DFT results

Within PET-OMat-S (machine-learned potential), Y2VCo2 in Immm is found to have a unit cell volume of 183.5 Å³ and a number of atoms in the cell of 10.
Ge1 Ru1 in Pm-3m was studied in PET-OMAD-S (machine-learned potential), where its unit cell volume (Z = 1) equals 26.91 Å³.
Within PBEsol, fcc calcium is found to have a unit cell volume of 162.3 Å³ and a number of atoms in the cell of 4.
Al1 B4 N1 O6 in P63mc was studied in r2SCAN, where its unit cell volume equals 180.7 Å³ and its number of formula units Z equals 2.
Within MACE-MPA-0 (machine-learned potential), Pd1 Zr8 in I4/mmm is found to have a unit cell volume of 397.2 Å³ and a number of atoms in the cell of 18.
Au1 Br2 Li1 in R-3m was studied in PET-OMat-S (machine-learned potential), where its unit cell volume (hexagonal axes) equals 336.7 Å³ and its number of atoms in the cell equals 12.
Within r2SCAN, La4Pd3Pt in Pmm2 is found to have a unit cell volume of 204.2 Å³ and a number of atoms in the cell of 8.
LiSrN2 in Pnma was studied in r2SCAN, where its unit cell volume (Z = 4) equals 221.8 Å³.
As2 Pd3 Ru1 in Ibam was studied in r2SCAN, where its unit cell volume equals 381.4 Å³, its number of formula units Z equals 4 and its volume per atom equals 15.89 Å³.
Ge2 Hf1 Ti1 V2 in Cmcm was studied in PBEsol, where its unit cell volume (24 atoms) equals 369.9 Å³ and its volume per atom equals 15.41 Å³.
CrB-type yttrium monosilicide in Cmcm was studied in HSE06, where its unit cell volume equals 172.2 Å³ and its number of formula units Z equals 4.
Within HSE06, mercury telluride in P6422 is found to have a unit cell volume of 189.4 Å³, a number of formula units Z of 3 and a volume per atom of 31.57 Å³.